We ran DFT-PBEsol on Be4CdTe5 in P3m1, #156 and found that its electron effective mass is 0.58 m_e.
We ran DFT (r2SCAN) on MgHg2Be2Te5 in R3m, #160 and found that its electron effective mass is 0.11 m_e.
When Ge4Se3Te in Pm (+1.6% uniaxial strain along [010]) is calculated with rSCAN, the electron effective mass is 0.28 m_e.
We ran DFT (r2SCAN) on Ca3Ge2As4 in P21/c, #14 and found that its electron effective mass is 0.60 m_e.
When Ca2C3 in Fdd2, #43 is calculated with DFT (r2SCAN), the electron effective mass is 0.69 m_e.
When GaBr3 in P21/c is calculated with r²SCAN+rVV10, the electron effective mass is 0.56 m_e.
When K2ZnSnTe4 in I-42m is calculated with DFT-PBEsol, the electron effective mass is 0.26 m_e.
We ran HISS on In2GaPSb2 in I-4m2, #119 and found that its electron effective mass is 0.05 m_e.
We ran r²SCAN+rVV10 on C14H16N6O4 in P21, #4 and found that its electron effective mass is 12.00 m_e.
When Li2PaNpN4 in I-4m2, #119 is calculated with DFT (r2SCAN), the electron effective mass is 5.50 m_e.
When YCuS2 in C2/m, #12 (fixed YCuSe2 cell) is calculated with SCAN (remark: doubtful), the electron effective mass is 0.96 m_e.
When CsP2AtO8 in C2/m, #12 is calculated with DFT (r2SCAN), the electron effective mass is 1.10 m_e.
When KAgMgS2 in P2/c, #13 is calculated with r²SCAN+rVV10, the electron effective mass is 0.49 m_e.
When Li2CdSiS2Te2 in C2 is calculated with hybrid DFT (HSE06), the electron effective mass is 0.22 m_e.
When In2Al2AsSb3 in P-4m2, #115 is calculated with DFT (r2SCAN), the electron effective mass is 0.05 m_e.
When Fr2K4I4BrCl in Cm, #8 is calculated with AM05, the electron effective mass is 0.36 m_e.
When Tl4C2Te5Se in C2, #5 is calculated with DFT (r2SCAN), the electron effective mass is 0.67 m_e.
When chalcopyrite zinc tin nitride is calculated with HSE06 with spin-orbit coupling where it matters, over all directions, the electron effective mass is 0.12 m_e.
We ran HSEsol on Li2MgCdN2 in R3m, #160 (fixed Li2MgZnN2 cell) and found that its electron effective mass is 0.24 m_e.
We ran DFT (LDA) on Na2HgSiTe4 in I-42m, #121 (remark: doubtful: the gap is so narrow that the bands may be inverted) and found that its electron effective mass is 0.12 m_e.
When InAl4P2As3 in Imm2 (on the lattice of InGa4P2As3) is calculated with SCAN, the electron effective mass is 0.34 m_e.
We ran DFT (r2SCAN) on BaLaNO in R3m, #160 (ε_biax = -2.4% in the (0001) plane, all other strains zero) and found that its electron effective mass is 0.58 m_e.
We ran DFT-PBEsol on Hg2Cd6S7Se in P3m1 (remark: doubtful: the gap is so narrow that the bands may be inverted) and found that its electron effective mass is 0.06 m_e.
We ran DFT (r2SCAN) on NaErP4O12 in P21/c, #14 and found that its electron effective mass is 0.54 m_e.
When Rb2ZnPdF6 in Fm-3m, #225 is calculated with DFT (r2SCAN), the electron effective mass is 2.60 m_e.
When InSbSSe2 in P3m1, #156 is calculated with DFT (LDA), the electron effective mass is 0.18 m_e.
We ran r²SCAN+U on CoGaTeO6 in C2/c, #15 and found that its electron effective mass is 8.00 m_e.
When BaHfAs2O8 in C2/m, #12 is calculated with DFT (r2SCAN) (remark: doubtful: two programs disagree under PBEsol), the electron effective mass is 0.50 m_e.
When CaPAsO6 in P312, #149 (fixed CaSbAsO6 cell) is calculated with DFT-PBEsol, the electron effective mass is 0.45 m_e.
We ran DFT (r2SCAN) on SrAsH in P21/m and found that its electron effective mass is 0.41 m_e.
When Pb2US4I in C2/m, #12 is calculated with r²SCAN+rVV10, the electron effective mass is 10.00 m_e.
When CsAmCl3 in P4/mbm, #127 is calculated with r²SCAN+rVV10, the electron effective mass is 0.39 m_e.